{"formula": "TaW₈Re₄Si₂₆", "sg": "#87", "case": "Hᵢ center", "xc": "r2SCAN", "E_bind (single H interstitial) [eV]": -1.90, "ΔV on adding one H atom [Å^3]": 3.8, "change in total magnetization of the cell upon insertion of one H atom [μ_B]": 0.00}